DFT results

tetragonal Fe2Rh5Pt (I4/mmm)
functional: DFT (r2SCAN)
volume of the unit cell (Z = 2): 219.0 Å³
volume per atom: 13.69 Å³

La5PtAg4 (P4/mmm)
functional: DFT (r2SCAN)
volume of the unit cell: 270.9 Å³
number of atoms in the cell: 10
volume per atom: 27.09 Å³

cubic Cd6InO8 (Fm-3m)
functional: DFT (r2SCAN)
volume of the unit cell (Z = 4): 812.4 Å³

CuPt-ordered InGaSb2
functional: DFT (PBEsol)
volume of the unit cell (hexagonal axes): 379.3 Å³
number of formula units Z: 3

Pt8Zr (I4/mmm)
functional: EAM (force field)
volume of the unit cell: 287.7 Å³
number of formula units Z: 2

rhombohedral CsScS2 (R3m)
functional: PET-OMat-S (machine-learned potential)
volume of the unit cell (hexagonal axes, Z = 3): 315.6 Å³

rhombohedral CeThO4 (R-3m)
functional: hybrid DFT (HSE06)
volume of the unit cell (hexagonal axes, Z = 3): 248.2 Å³
volume per atom: 13.79 Å³

cubic PtSi2 (Fm-3m)
functional: DFT (LDA)
volume of the unit cell (Z = 4): 187.7 Å³